1. half-Heusler TiCoSb, (001) in-plane biaxial strain of +1.6%: DFT (PBEsol) mean atomic volume 16.8 Å³ per atom
2. GeSiC<sub>2</sub> (R3m, No. 160), +3.6% shear deformation between [1-100] and [0001]: GFN1-xTB (tight binding) energy difference ΔE with respect to the unstrained lattice 4.226 meV/atom, shear component of the stress tensor 3.049 GPa
3. orthorhombic FeGaO3 (Pna21): r²SCAN+U and HSE06 (remark: signs depend on the cell's orientation) piezoelectric tensor component e<sub>15</sub> -0.39 C/m2, piezoelectric tensor component e<sub>24</sub> -0.09 C/m2, piezoelectric tensor component e<sub>31</sub> -0.01 C/m2, piezoelectric tensor component e<sub>32</sub> 0.40 C/m2, piezoelectric tensor component e<sub>33</sub> -0.63 C/m2
4. Ca<sub>3</sub>SbBO<sub>3</sub> (P6<sub>3</sub>/mmc, No. 194): DFT (r2SCAN) mean atomic volume 18.2 Å³ per atom
5. TaNbZn<sub>4</sub>Tl<sub>2</sub> (P4/mmm, No. 123), (110) in-plane biaxial strain of -1%: PET-OMat-S (machine-learned potential) energy difference ΔE with respect to the unstrained lattice 2.151 meV/atom, half-trace of the in-plane stress tensor (compression negative) -2.011 GPa
6. BaCu<sub>2</sub>Se<sub>2</sub> (I4/mmm, No. 139): GW (G₀W₀@r²SCAN) Z factor at the valence band edge 0.72, quasi-particle pole strength at the conduction band bottom 0.78
7. ZnGaF<sub>6</sub> (R-3, No. 148): DFT (r2SCAN) electric field gradient V<sub>zz</sub> at Zn -9.59 ×10²¹ V/m², EFG asymmetry parameter η at the Zn site 0.05, size of the Zn NMR quadrupolar coupling C<sub>Q</sub> 28.3 MHz, frequency of the uppermost Zn NQR line 8.49 MHz, electric field gradient V<sub>zz</sub> at Ga -6.12 ×10²¹ V/m², EFG asymmetry parameter η at the Ga site 0.08
8. AsS2 (P-1): r²SCAN+rVV10 energy above the convex hull 78 meV/atom, cohesive energy of the solid 3.14 eV per atom, mass per unit volume 3.18 g/cm3
9. Sc6FeSn2 (P-62m): DFT (r2SCAN) net spin moment 0.12 Bohr magnetons per atom
10. W (Im-3m): BEEF-vdW c<sub>33</sub> 518 GPa, c<sub>44</sub> 149 GPa, c<sub>66</sub> 149 GPa [experiment: C44 = 160 GPa (bcc)]
11. Ba5P9 (Fdd2): r²SCAN+rVV10 unscreened free-carrier plasma energy ħω_p 1.06 eV, smallest principal value of unscreened ħω_p 0.73 eV, lowest bulk plasmon energy 12.19 eV, solar-weighted absorptance of an optically thick sample 71 %, VLT (10 nm film) 55 %, spectral width of the hyperbolic regime 0.00 eV
12. cubic In<sub>2</sub>O<sub>3</sub>, Mo<sub>In</sub>–Sn<sub>In</sub> center: hybrid DFT (HSE06) (remark: shallow levels aren't counted) maximum stable charge 4 e, min. stable charge state 2 e
13. ScAlO<sub>3</sub> (Pmc2<sub>1</sub>, No. 26), in the YAlO<sub>3</sub> lattice: hybrid DFT (HSE06) theoretical min. direct gap 5.272 eV
14. LaC<sub>2</sub>IO<sub>6</sub> (C2/c, No. 15): DFT (r2SCAN) mean vibrational wavenumber of the La sublattice 128 cm^-1, mean vibrational wavenumber of the C sublattice 989 cm^-1, mean vibrational wavenumber of the I sublattice 106 cm^-1, mean vibrational wavenumber of the O sublattice 491 cm^-1
15. VFe<sub>2</sub>Ni<sub>9</sub> (P-3m1, No. 164): DFT (r2SCAN) mass per unit volume 8.80 g/cm3, energy relative to competing phases 36 meV/atom, cohesive energy of the solid 4.78 eV per atom, density of states at the Fermi energy 0.52 per eV per atom
16. monoclinic CrCeSr2O6 (P2_1/c): r²SCAN+U valence band edge splitting ΔE<sub>v</sub> between spin channels 0.71 eV, width of the fully spin-polarized energy window above the CBM 1.14 eV